Computed values

formula & symmetry & system & functional & result & expt. \\
\hline
SnSi2S6 & C2 & - & PBE & formation energy from the elements -0.44 eV per atom & - \\
cubic HgF$_2$ (mercury fluoride) & Fm$\bar{3}$m & - & PBEsol & density 9.277 g/cc; avg. NN distance r$_{NN}$ 2.403 angstrom; lattice parameter a 5.549 angstrom; average Hg-site bond length (8 nearest neighbors) 2.403 angstrom & a = 5.54 Å (fluorite type) \\
hexagonal Li$_4$CaSb$_2$ (lithium calcium antimonide) & P6$_3$/mmc & - & r2SCAN & density 3.35 g/cc; energy relative to the most stable decomposition products 54 meV atom⁻¹; energy of cohesion 2.77 eV per atom & - \\
tetragonal MnTi$_2$O$_4$ (manganese titanium oxide) & I4$_1$/a & - & r²SCAN+U & magnetic energy difference ΔE = E$_{other}$ − E$_{FM}$ (lowest-energy other order) -20 meV per magnetic atom & - \\
cubic Ca$_2$AuSb (calcium gold antimonide) & Fm$\bar{3}$m & - & r2SCAN & density 6.31 g/cc; energy of cohesion 3.56 eV per atom & - \\
rhombohedral SbIO$_6$ & R$\bar{3}$ & - & r²SCAN+rVV10 & density 6.26 g/cc; energy relative to the most stable decomposition products 27 meV atom⁻¹; energy of cohesion 3.43 eV per atom & - \\
tetragonal AgMnNiF$_6$ (silver manganese nickel fluoride) & P4$_2$nm & - & PBE+U & net magnetic moment μ 0.67 μ_B/atom & - \\
NiF3 & C2/c & - & r²SCAN+U & max. atomic moment 1.00 μ_B; net magnetization 0.27 T; magnitude of the spin polarisation of the Fermi-level density of states 100 %; magnetic energy difference ΔE = E$_{other}$ − E$_{FM}$ (lowest-energy other order) 8 meV per magnetic atom & - \\
monoclinic In$_2$GaAlO$_6$ (indium gallium aluminum oxide) & Cm & - & HSE06@PBE & calculated band gap 3.32 eV & - \\
Bi2MgI2 & R-3m & temperature: 300, bands: hse06, carriers: holes, doping: 19 & phonons at Γ and the response to a field (r²SCAN+rVV10) & static dielectric constant ε$_s$ (AMSET input) 10.4; effective polar-mode energy E$_{po}$ 22 meV & - \\
CaLu2Ag2S5 & R3m & - & r2SCAN & formation energy from the elements -1.68 eV per atom & - \\
monoclinic KScW$_2$O$_8$ (potassium scandium tungsten oxide) & C2/c & - & HSE06 & calculated band gap 4.65 eV & - \\